Calculated properties

ThCr2Si2-type SmIr<sub>2</sub>Si<sub>2</sub> by r²SCAN => phonon free energy F<sub>ph</sub>(50 K) 40 meV atom⁻¹, phonon free energy F<sub>ph</sub>(100 K) 37 meV atom⁻¹, phonon free energy F<sub>ph</sub>(200 K) 22 meV atom⁻¹, phonon free energy F<sub>ph</sub>(298 K) -4 meV atom⁻¹, phonon free energy F<sub>ph</sub>(600 K) -123 meV atom⁻¹, phonon free energy F<sub>ph</sub>(1000 K) -340 meV atom⁻¹
EuH<sub>2</sub> in Pnma by r²SCAN => phonon free energy F<sub>ph</sub>(50 K) 108 meV atom⁻¹, phonon free energy F<sub>ph</sub>(100 K) 105 meV atom⁻¹, phonon free energy F<sub>ph</sub>(200 K) 95 meV atom⁻¹, phonon free energy F<sub>ph</sub>(298 K) 79 meV atom⁻¹, phonon free energy F<sub>ph</sub>(600 K) 5 meV atom⁻¹, phonon free energy F<sub>ph</sub>(1000 K) -142 meV atom⁻¹
NiPtO4 in Cmmm by r²SCAN+U => phonon free energy F<sub>ph</sub>(50 K) 74 meV atom⁻¹, phonon free energy F<sub>ph</sub>(100 K) 73 meV atom⁻¹, phonon free energy F<sub>ph</sub>(200 K) 66 meV atom⁻¹, phonon free energy F<sub>ph</sub>(298 K) 53 meV atom⁻¹, phonon free energy F<sub>ph</sub>(600 K) -24 meV atom⁻¹, phonon free energy F<sub>ph</sub>(1000 K) -180 meV atom⁻¹
In<sub>6</sub>Se<sub>7</sub> in P2<sub>1</sub>/m by r²SCAN+rVV10 => phonon free energy F<sub>ph</sub>(50 K) 20 meV atom⁻¹, phonon free energy F<sub>ph</sub>(100 K) 13 meV atom⁻¹, phonon free energy F<sub>ph</sub>(200 K) -14 meV atom⁻¹, phonon free energy F<sub>ph</sub>(298 K) -54 meV atom⁻¹, phonon free energy F<sub>ph</sub>(600 K) -219 meV atom⁻¹, phonon free energy F<sub>ph</sub>(1000 K) -497 meV atom⁻¹
TiS in P-6m2 by r²SCAN => phonon free energy F<sub>ph</sub>(50 K) 54 meV atom⁻¹, phonon free energy F<sub>ph</sub>(100 K) 53 meV atom⁻¹, phonon free energy F<sub>ph</sub>(200 K) 45 meV atom⁻¹, phonon free energy F<sub>ph</sub>(298 K) 29 meV atom⁻¹, phonon free energy F<sub>ph</sub>(600 K) -61 meV atom⁻¹, phonon free energy F<sub>ph</sub>(1000 K) -237 meV atom⁻¹
CdZnSn<sub>2</sub>As<sub>4</sub> in I-4 by r²SCAN+rVV10 => phonon free energy F<sub>ph</sub>(50 K) 27 meV atom⁻¹, phonon free energy F<sub>ph</sub>(100 K) 22 meV atom⁻¹, phonon free energy F<sub>ph</sub>(200 K) -1 meV atom⁻¹, phonon free energy F<sub>ph</sub>(298 K) -35 meV atom⁻¹, phonon free energy F<sub>ph</sub>(600 K) -183 meV atom⁻¹, phonon free energy F<sub>ph</sub>(1000 K) -437 meV atom⁻¹
fergusonite TmNbO<sub>4</sub> by r²SCAN => phonon free energy F<sub>ph</sub>(50 K) 68 meV atom⁻¹, phonon free energy F<sub>ph</sub>(100 K) 67 meV atom⁻¹, phonon free energy F<sub>ph</sub>(200 K) 57 meV atom⁻¹, phonon free energy F<sub>ph</sub>(298 K) 41 meV atom⁻¹, phonon free energy F<sub>ph</sub>(600 K) -46 meV atom⁻¹, phonon free energy F<sub>ph</sub>(1000 K) -216 meV atom⁻¹
Sr<sub>5</sub>As<sub>2</sub>P<sub>6</sub> in C2/m by r²SCAN+rVV10 => phonon free energy F<sub>ph</sub>(50 K) 35 meV atom⁻¹, phonon free energy F<sub>ph</sub>(100 K) 31 meV atom⁻¹, phonon free energy F<sub>ph</sub>(200 K) 13 meV atom⁻¹, phonon free energy F<sub>ph</sub>(298 K) -16 meV atom⁻¹, phonon free energy F<sub>ph</sub>(600 K) -145 meV atom⁻¹, phonon free energy F<sub>ph</sub>(1000 K) -376 meV atom⁻¹
chalcopyrite BeSnN<sub>2</sub> by r²SCAN => phonon free energy F<sub>ph</sub>(50 K) 87 meV atom⁻¹, phonon free energy F<sub>ph</sub>(100 K) 86 meV atom⁻¹, phonon free energy F<sub>ph</sub>(200 K) 81 meV atom⁻¹, phonon free energy F<sub>ph</sub>(298 K) 69 meV atom⁻¹, phonon free energy F<sub>ph</sub>(600 K) 4 meV atom⁻¹, phonon free energy F<sub>ph</sub>(1000 K) -136 meV atom⁻¹
CoGeRuO<sub>6</sub> in P-31c by r²SCAN+U => phonon free energy F<sub>ph</sub>(50 K) 72 meV atom⁻¹, phonon free energy F<sub>ph</sub>(100 K) 71 meV atom⁻¹, phonon free energy F<sub>ph</sub>(200 K) 64 meV atom⁻¹, phonon free energy F<sub>ph</sub>(298 K) 50 meV atom⁻¹, phonon free energy F<sub>ph</sub>(600 K) -27 meV atom⁻¹, phonon free energy F<sub>ph</sub>(1000 K) -184 meV atom⁻¹
BaVO2(PO4) in P21/c by r²SCAN => phonon free energy F<sub>ph</sub>(50 K) 82 meV atom⁻¹, phonon free energy F<sub>ph</sub>(100 K) 80 meV atom⁻¹, phonon free energy F<sub>ph</sub>(200 K) 71 meV atom⁻¹, phonon free energy F<sub>ph</sub>(298 K) 54 meV atom⁻¹, phonon free energy F<sub>ph</sub>(600 K) -28 meV atom⁻¹, phonon free energy F<sub>ph</sub>(1000 K) -191 meV atom⁻¹
AgZn<sub>2</sub>AlS<sub>4</sub> in I-42m by r²SCAN => phonon free energy F<sub>ph</sub>(50 K) 41 meV atom⁻¹, phonon free energy F<sub>ph</sub>(100 K) 37 meV atom⁻¹, phonon free energy F<sub>ph</sub>(200 K) 20 meV atom⁻¹, phonon free energy F<sub>ph</sub>(298 K) -6 meV atom⁻¹, phonon free energy F<sub>ph</sub>(600 K) -128 meV atom⁻¹, phonon free energy F<sub>ph</sub>(1000 K) -349 meV atom⁻¹
C<sub>12</sub>H<sub>2</sub>AgCl<sub>2</sub>N<sub>4</sub> in P2/c by r²SCAN+rVV10 => phonon free energy F<sub>ph</sub>(50 K) 141 meV atom⁻¹, phonon free energy F<sub>ph</sub>(100 K) 139 meV atom⁻¹, phonon free energy F<sub>ph</sub>(200 K) 130 meV atom⁻¹, phonon free energy F<sub>ph</sub>(298 K) 116 meV atom⁻¹, phonon free energy F<sub>ph</sub>(600 K) 46 meV atom⁻¹, phonon free energy F<sub>ph</sub>(1000 K) -91 meV atom⁻¹
TaFeB in P-62m by r²SCAN => phonon free energy F<sub>ph</sub>(50 K) 59 meV atom⁻¹, phonon free energy F<sub>ph</sub>(100 K) 58 meV atom⁻¹, phonon free energy F<sub>ph</sub>(200 K) 48 meV atom⁻¹, phonon free energy F<sub>ph</sub>(298 K) 31 meV atom⁻¹, phonon free energy F<sub>ph</sub>(600 K) -60 meV atom⁻¹, phonon free energy F<sub>ph</sub>(1000 K) -237 meV atom⁻¹
LaBiO<sub>4</sub> in C2/c by r²SCAN => phonon free energy F<sub>ph</sub>(50 K) 56 meV atom⁻¹, phonon free energy F<sub>ph</sub>(100 K) 53 meV atom⁻¹, phonon free energy F<sub>ph</sub>(200 K) 42 meV atom⁻¹, phonon free energy F<sub>ph</sub>(298 K) 22 meV atom⁻¹, phonon free energy F<sub>ph</sub>(600 K) -78 meV atom⁻¹, phonon free energy F<sub>ph</sub>(1000 K) -267 meV atom⁻¹
BiP<sub>3</sub>O<sub>9</sub> in P2<sub>1</sub>/c by r²SCAN => phonon free energy F<sub>ph</sub>(50 K) 95 meV atom⁻¹, phonon free energy F<sub>ph</sub>(100 K) 93 meV atom⁻¹, phonon free energy F<sub>ph</sub>(200 K) 84 meV atom⁻¹, phonon free energy F<sub>ph</sub>(298 K) 69 meV atom⁻¹, phonon free energy F<sub>ph</sub>(600 K) -8 meV atom⁻¹, phonon free energy F<sub>ph</sub>(1000 K) -161 meV atom⁻¹
MgSbAsO<sub>6</sub> in P-31c by r²SCAN => phonon free energy F<sub>ph</sub>(50 K) 80 meV atom⁻¹, phonon free energy F<sub>ph</sub>(100 K) 79 meV atom⁻¹, phonon free energy F<sub>ph</sub>(200 K) 73 meV atom⁻¹, phonon free energy F<sub>ph</sub>(298 K) 61 meV atom⁻¹, phonon free energy F<sub>ph</sub>(600 K) -9 meV atom⁻¹, phonon free energy F<sub>ph</sub>(1000 K) -156 meV atom⁻¹
KMgBO<sub>3</sub> in P2<sub>1</sub>3 by r²SCAN => phonon free energy F<sub>ph</sub>(50 K) 86 meV atom⁻¹, phonon free energy F<sub>ph</sub>(100 K) 85 meV atom⁻¹, phonon free energy F<sub>ph</sub>(200 K) 76 meV atom⁻¹, phonon free energy F<sub>ph</sub>(298 K) 60 meV atom⁻¹, phonon free energy F<sub>ph</sub>(600 K) -22 meV atom⁻¹, phonon free energy F<sub>ph</sub>(1000 K) -182 meV atom⁻¹
Ba<sub>3</sub>LaInSe<sub>6</sub> in R-3c by r²SCAN+rVV10 => phonon free energy F<sub>ph</sub>(50 K) 19 meV atom⁻¹, phonon free energy F<sub>ph</sub>(100 K) 13 meV atom⁻¹, phonon free energy F<sub>ph</sub>(200 K) -15 meV atom⁻¹, phonon free energy F<sub>ph</sub>(298 K) -55 meV atom⁻¹, phonon free energy F<sub>ph</sub>(600 K) -220 meV atom⁻¹, phonon free energy F<sub>ph</sub>(1000 K) -499 meV atom⁻¹
YbGa4 in C2/m by r²SCAN => phonon free energy F<sub>ph</sub>(50 K) 22 meV atom⁻¹, phonon free energy F<sub>ph</sub>(100 K) 16 meV atom⁻¹, phonon free energy F<sub>ph</sub>(200 K) -11 meV atom⁻¹, phonon free energy F<sub>ph</sub>(298 K) -49 meV atom⁻¹, phonon free energy F<sub>ph</sub>(600 K) -209 meV atom⁻¹, phonon free energy F<sub>ph</sub>(1000 K) -481 meV atom⁻¹
V<sub>3</sub>SiC in Cmcm by r²SCAN => phonon free energy F<sub>ph</sub>(50 K) 66 meV atom⁻¹, phonon free energy F<sub>ph</sub>(100 K) 65 meV atom⁻¹, phonon free energy F<sub>ph</sub>(200 K) 58 meV atom⁻¹, phonon free energy F<sub>ph</sub>(298 K) 43 meV atom⁻¹, phonon free energy F<sub>ph</sub>(600 K) -38 meV atom⁻¹, phonon free energy F<sub>ph</sub>(1000 K) -201 meV atom⁻¹
NaCdVO4 in Cmcm by r²SCAN => phonon free energy F<sub>ph</sub>(50 K) 63 meV atom⁻¹, phonon free energy F<sub>ph</sub>(100 K) 61 meV atom⁻¹, phonon free energy F<sub>ph</sub>(200 K) 48 meV atom⁻¹, phonon free energy F<sub>ph</sub>(298 K) 28 meV atom⁻¹, phonon free energy F<sub>ph</sub>(600 K) -71 meV atom⁻¹, phonon free energy F<sub>ph</sub>(1000 K) -258 meV atom⁻¹
KNaS<sub>2</sub>O<sub>7</sub> in P-1 by r²SCAN => phonon free energy F<sub>ph</sub>(50 K) 87 meV atom⁻¹, phonon free energy F<sub>ph</sub>(100 K) 85 meV atom⁻¹, phonon free energy F<sub>ph</sub>(200 K) 73 meV atom⁻¹, phonon free energy F<sub>ph</sub>(298 K) 54 meV atom⁻¹, phonon free energy F<sub>ph</sub>(600 K) -35 meV atom⁻¹, phonon free energy F<sub>ph</sub>(1000 K) -205 meV atom⁻¹
α-La<sub>2</sub>WO<sub>6</sub> by r²SCAN => phonon free energy F<sub>ph</sub>(50 K) 61 meV atom⁻¹, phonon free energy F<sub>ph</sub>(100 K) 58 meV atom⁻¹, phonon free energy F<sub>ph</sub>(200 K) 46 meV atom⁻¹, phonon free energy F<sub>ph</sub>(298 K) 27 meV atom⁻¹, phonon free energy F<sub>ph</sub>(600 K) -71 meV atom⁻¹, phonon free energy F<sub>ph</sub>(1000 K) -256 meV atom⁻¹
orthorhombic In₂PrCl₅ in Pnma by r²SCAN+rVV10 => phonon free energy F<sub>ph</sub>(50 K) 20 meV atom⁻¹, phonon free energy F<sub>ph</sub>(100 K) 12 meV atom⁻¹, phonon free energy F<sub>ph</sub>(200 K) -17 meV atom⁻¹, phonon free energy F<sub>ph</sub>(298 K) -58 meV atom⁻¹, phonon free energy F<sub>ph</sub>(600 K) -227 meV atom⁻¹, phonon free energy F<sub>ph</sub>(1000 K) -511 meV atom⁻¹
K<sub>2</sub>PbCu(NO<sub>2</sub>)<sub>6</sub> in Fmmm by r²SCAN => phonon free energy F<sub>ph</sub>(50 K) 81 meV atom⁻¹, phonon free energy F<sub>ph</sub>(100 K) 77 meV atom⁻¹, phonon free energy F<sub>ph</sub>(200 K) 61 meV atom⁻¹, phonon free energy F<sub>ph</sub>(298 K) 37 meV atom⁻¹, phonon free energy F<sub>ph</sub>(600 K) -71 meV atom⁻¹, phonon free energy F<sub>ph</sub>(1000 K) -266 meV atom⁻¹
KMgMnCl<sub>6</sub> in C2/c by r²SCAN+U+rVV10 => phonon free energy F<sub>ph</sub>(50 K) 31 meV atom⁻¹, phonon free energy F<sub>ph</sub>(100 K) 26 meV atom⁻¹, phonon free energy F<sub>ph</sub>(200 K) 6 meV atom⁻¹, phonon free energy F<sub>ph</sub>(298 K) -26 meV atom⁻¹, phonon free energy F<sub>ph</sub>(600 K) -164 meV atom⁻¹, phonon free energy F<sub>ph</sub>(1000 K) -408 meV atom⁻¹
CsC<sub>4</sub>O<sub>3</sub>N<sub>2</sub>H<sub>4</sub>I in P-1 by r²SCAN => phonon free energy F<sub>ph</sub>(50 K) 167 meV atom⁻¹, phonon free energy F<sub>ph</sub>(100 K) 163 meV atom⁻¹, phonon free energy F<sub>ph</sub>(200 K) 152 meV atom⁻¹, phonon free energy F<sub>ph</sub>(298 K) 135 meV atom⁻¹, phonon free energy F<sub>ph</sub>(600 K) 60 meV atom⁻¹, phonon free energy F<sub>ph</sub>(1000 K) -80 meV atom⁻¹
NaLa(CO<sub>3</sub>)<sub>2</sub> in Pmc2<sub>1</sub> by r²SCAN => phonon free energy F<sub>ph</sub>(50 K) 99 meV atom⁻¹, phonon free energy F<sub>ph</sub>(100 K) 97 meV atom⁻¹, phonon free energy F<sub>ph</sub>(200 K) 88 meV atom⁻¹, phonon free energy F<sub>ph</sub>(298 K) 71 meV atom⁻¹, phonon free energy F<sub>ph</sub>(600 K) -9 meV atom⁻¹, phonon free energy F<sub>ph</sub>(1000 K) -166 meV atom⁻¹
SrTiGe<sub>2</sub>O<sub>7</sub> in C2 by r²SCAN => phonon free energy F<sub>ph</sub>(50 K) 72 meV atom⁻¹, phonon free energy F<sub>ph</sub>(100 K) 70 meV atom⁻¹, phonon free energy F<sub>ph</sub>(200 K) 61 meV atom⁻¹, phonon free energy F<sub>ph</sub>(298 K) 45 meV atom⁻¹, phonon free energy F<sub>ph</sub>(600 K) -39 meV atom⁻¹, phonon free energy F<sub>ph</sub>(1000 K) -205 meV atom⁻¹
Ca<sub>2</sub>HfZrN<sub>4</sub> in P2/m by r²SCAN => phonon free energy F<sub>ph</sub>(50 K) 62 meV atom⁻¹, phonon free energy F<sub>ph</sub>(100 K) 61 meV atom⁻¹, phonon free energy F<sub>ph</sub>(200 K) 52 meV atom⁻¹, phonon free energy F<sub>ph</sub>(298 K) 36 meV atom⁻¹, phonon free energy F<sub>ph</sub>(600 K) -50 meV atom⁻¹, phonon free energy F<sub>ph</sub>(1000 K) -220 meV atom⁻¹
Rh2O3(II)-type Al<sub>2</sub>O<sub>3</sub> by r²SCAN => phonon free energy F<sub>ph</sub>(50 K) 92 meV atom⁻¹, phonon free energy F<sub>ph</sub>(100 K) 92 meV atom⁻¹, phonon free energy F<sub>ph</sub>(200 K) 89 meV atom⁻¹, phonon free energy F<sub>ph</sub>(298 K) 81 meV atom⁻¹, phonon free energy F<sub>ph</sub>(600 K) 25 meV atom⁻¹, phonon free energy F<sub>ph</sub>(1000 K) -100 meV atom⁻¹